Calculated properties

Task: estimate the r2SCAN meta-GGA result for L12 Co3Ti (remark: doubtful).
Answer: unit-cell volume (Z = 1) 46.17 Å³ and volume per atom 11.54 Å³

Q: What does r2SCAN meta-GGA give for GdTaPt6 [Fm-3m]?
A: The unit-cell volume (32 atoms) is 525.1 Å³ and the volume per atom is 16.41 Å³.

Q: What does SevenNet-0+D3(BJ) (machine-learned potential) give for orthorhombic RbCs3Se2 [Ibam]?
A: The unit-cell volume is 1143 Å³ and the number of formula units Z is 4.

Q: What does r2SCAN+rVV10 give for tetragonal TiHfGe2AsTe [P4/nmm]?
A: The unit-cell volume (12 atoms) is 233.9 Å³.

Q: What does r2SCAN meta-GGA give for AsTe [Fm-3m]?
A: The unit-cell volume (Z = 4) is 205.5 Å³ and the volume per atom is 25.69 Å³.

Task: estimate the r2SCAN meta-GGA result for orthorhombic BiTi63 [Fmm2].
Answer: unit-cell volume 4457 Å³ and number of formula units Z 4

Task: estimate the r2SCAN meta-GGA result for monoclinic Ca4NaF10 [C2/m].
Answer: unit-cell volume 397.8 Å³ and number of formula units Z 2

Q: What does r2SCAN+U give for orthorhombic V2SiO4 [Pnma]?
A: The unit-cell volume (Z = 4) is 309.7 Å³.

Q: What does DFT (PBEsol) give for orthorhombic Ag4Au10ZrHf [Cmmm]?
A: The unit-cell volume (32 atoms) is 553.6 Å³.

Task: estimate the r2SCAN+rVV10 result for monoclinic Zn2Si2SbAs3 [C2].
Answer: unit-cell volume 362.1 Å³, number of atoms in the cell 16 and volume per atom 22.63 Å³

Q: What does PET-OMat-S (machine-learned potential) give for tetragonal Zn2CoZr3 [P4/mmm] (remark: not the ground state)?
A: The unit-cell volume (6 atoms) is 106.7 Å³.

Task: estimate the DFT-LDA result for hexagonal vanadium(IV) sulfide [P-6m2] (remark: doubtful).
Answer: unit-cell volume (9 atoms) 145.5 Å³

Q: What does DFT-LDA give for cubic cadmium(II) selenide [I-43m]?
A: The unit-cell volume (Z = 8) is 560.0 Å³ and the volume per atom is 35.00 Å³.

Q: What does HSE06 hybrid DFT give for SrLaPd6Au4 [Immm]?
A: The unit-cell volume is 472.9 Å³ and the number of atoms in the cell is 24.

Task: estimate the r2SCAN meta-GGA result for orthorhombic Pb4Cd3Mg2 [Cmme].
Answer: unit-cell volume (Z = 4) 929.9 Å³

Task: estimate the r2SCAN+rVV10 result for monoclinic Fe(OH)Cl2·H2O [P2_1].
Answer: unit-cell volume (16 atoms) 212.5 Å³

Q: What does SevenNet-0 (machine-learned potential) give for tetragonal lanthanum carbide?
A: The unit-cell volume is 102.7 Å³ and the number of formula units Z is 2.

Q: What does r2SCAN meta-GGA give for orthorhombic ZnIrLa [Pnma]?
A: The unit-cell volume is 248.3 Å³, the number of atoms in the cell is 12 and the volume per atom is 20.69 Å³.

Task: estimate the DFT (PBEsol) result for tetragonal GeTi2SnS6 [P4/mmm].
Answer: unit-cell volume 202.5 Å³ and number of formula units Z 1

Task: estimate the r2SCAN+rVV10 result for hexagonal ordered GeTe0.5Se0.5 [P6_3mc].
Answer: unit-cell volume 208.3 Å³, number of atoms in the cell 8 and volume per atom 26.04 Å³

Task: estimate the DFT (PBEsol) result for trigonal MoZr2TiN4 [P3m1].
Answer: unit-cell volume 87.25 Å³, number of formula units Z 1 and volume per atom 10.91 Å³

Task: estimate the r2SCAN meta-GGA result for rhombohedral AuNa5As2 [R-3m].
Answer: unit-cell volume (hexagonal axes, 24 atoms) 560.3 Å³ and volume per atom 23.34 Å³

Q: What does r2SCAN meta-GGA give for Li8HfO6 [R-3]?
A: The unit-cell volume (hexagonal axes) is 393.8 Å³, the number of formula units Z is 3 and the volume per atom is 8.750 Å³.

Q: What does r2SCAN meta-GGA give for tetragonal AuPd4Nb5 [P4/mmm]?
A: The unit-cell volume (Z = 1) is 163.5 Å³.